Simulation summary

tetragonal WMo2O6 in P4_2/mnm was studied in r2SCAN+U, where its magnetic moment per formula unit equals 0.00 μB. Within r2SCAN meta-GGA, orthorhombic TlCdAsSe3 in Pmn2_1 is found to have a magnetic moment per formula unit of 0.00 μB.